{"formula": "orthorhombic CoCs2Pd2S4", "sg": "Fmmm, no. 69", "xc": "DFT (PBEsol)", "cell volume [Å³]": 908.6, "number of atoms in the cell": 36}
{"formula": "orthorhombic CaCoO10Si4", "sg": "Ccce, no. 68", "xc": "r²SCAN+U", "cell volume (Z = 8) [Å³]": 1646}
{"formula": "InSnO3", "sg": "P-31m", "xc": "BLYP", "cell volume [Å³]": 188.1, "number of formula units Z": 2}
{"formula": "tetragonal As3Ca2Cu4Si", "sg": "P-4m2, no. 115", "xc": "r2SCAN meta-GGA", "cell volume (Z = 1) [Å³]": 170.9, "volume per atom [Å³]": 17.09}
{"formula": "orthorhombic FeNiP", "sg": "Pnma, no. 62", "xc": "r2SCAN meta-GGA", "cell volume (12 atoms) [Å³]": 133.3, "volume per atom [Å³]": 11.11}
{"formula": "orthorhombic CaO8S2Sr", "sg": "Amm2, no. 38", "xc": "r²SCAN+rVV10", "cell volume [Å³]": 322.3, "number of atoms in the cell": 24}
{"formula": "ZnSeO3", "sg": "Pnma", "xc": "r²SCAN+rVV10", "cell volume (Z = 4) [Å³]": 225.4, "volume per atom [Å³]": 11.27}
{"formula": "LaZnCu4", "sg": "F-43m", "xc": "r2SCAN meta-GGA", "cell volume [Å³]": 375.5, "number of atoms in the cell": 24}
{"formula": "monoclinic Bi2K3PuSe6", "sg": "C2/m, no. 12", "xc": "r²SCAN+rVV10", "cell volume [Å³]": 720.5, "number of atoms in the cell": 24}
{"formula": "B-type O3Yb2", "xc": "r²SCAN+rVV10", "cell volume [Å³]": 385.2, "number of atoms in the cell": 30}
{"formula": "SrCdCu4O6", "sg": "Pmm2", "xc": "r2SCAN meta-GGA", "cell volume (12 atoms) [Å³]": 150.4}
{"formula": "In2ScAlAs4", "sg": "P3m1", "xc": "DFT (PBEsol)", "cell volume (8 atoms) [Å³]": 213.7}
{"formula": "rock-salt SeSr", "sg": "Fm-3m, no. 225", "xc": "LDA+SOC", "cell volume (8 atoms) [Å³]": 231.1}
{"formula": "rhombohedral In2O3", "xc": "PBE+D3", "cell volume (hexagonal axes) [Å³]": 400.1, "number of formula units Z": 6}
{"formula": "Cs2NaTbCl6", "sg": "Fm-3m", "xc": "r²SCAN+rVV10", "cell volume [Å³]": 1210, "number of formula units Z": 4}
{"formula": "V2Os", "sg": "P-3m1", "xc": "r²SCAN-L", "cell volume [Å³]": 80.90, "number of formula units Z": 2, "volume per atom [Å³]": 13.48}
{"formula": "rhombohedral HfMgSe3", "sg": "R-3, no. 148", "xc": "r²SCAN+rVV10", "cell volume (hexagonal axes) [Å³]": 709.8, "number of formula units Z": 6}
{"formula": "NbCo2CdP3", "sg": "Pm", "xc": "r²SCAN+rVV10", "cell volume (Z = 2) [Å³]": 209.2}
{"formula": "monoclinic C7H4BrNS", "sg": "P21, no. 4", "xc": "PET-OMat-S+D3(BJ) (machine-learned potential)", "cell volume [Å³]": 350.9, "number of atoms in the cell": 28, "volume per atom [Å³]": 12.53}
{"formula": "TiTaS3Se", "sg": "P3m1", "xc": "DFT-LDA", "cell volume [Å³]": 110.1, "number of atoms in the cell": 6}
{"formula": "hcp Li", "sg": "P63/mmc", "xc": "DFT (PBE)", "cell volume (2 atoms) [Å³]": 40.26}
{"formula": "tetragonal CrCu2NZn", "sg": "P4/mmm, no. 123", "xc": "DFT-LDA", "cell volume (Z = 1) [Å³]": 53.98}
{"formula": "tetragonal Al2AuTi", "sg": "P4/mmm, no. 123", "xc": "SevenNet-0 (machine-learned potential)", "cell volume (4 atoms) [Å³]": 64.94, "volume per atom [Å³]": 16.23}
{"formula": "tetragonal ErGa4Zr2", "sg": "I4/mmm, no. 139", "xc": "DFT (PBEsol)", "cell volume (14 atoms) [Å³]": 271.2}
{"formula": "tetragonal Al2O6PbZr", "sg": "I-42m, no. 121", "xc": "CHGNet 0.3.0+D3(BJ) (machine-learned potential)", "cell volume [Å³]": 208.5, "number of atoms in the cell": 20, "volume per atom [Å³]": 10.43}
{"formula": "Na2Pd2Sb", "sg": "C2/c", "xc": "r2SCAN meta-GGA", "cell volume [Å³]": 441.0, "number of atoms in the cell": 20}
{"formula": "M'-type O4TaY", "xc": "AM05", "cell volume (Z = 2) [Å³]": 145.8, "volume per atom [Å³]": 12.15}
{"formula": "ZrGeTe3", "sg": "Pnma", "xc": "r²SCAN+rVV10", "cell volume (20 atoms) [Å³]": 635.8}
{"formula": "orthorhombic BrPZn2", "sg": "Pna21, no. 33", "xc": "r2SCAN meta-GGA", "cell volume (16 atoms) [Å³]": 376.2}
{"formula": "monoclinic NdO9Ta3", "sg": "P21/m, no. 11", "xc": "HSE06 hybrid DFT", "cell volume [Å³]": 334.9, "number of atoms in the cell": 26}
{"formula": "Hg4TeSe3", "sg": "P-43m", "xc": "PET-OMAD-S (machine-learned potential)", "cell volume [Å³]": 242.1, "number of formula units Z": 1}
{"formula": "orthorhombic Ca3Cu4Ti3", "sg": "Imma, no. 74", "xc": "r2SCAN meta-GGA", "cell volume [Å³]": 1686, "number of formula units Z": 8}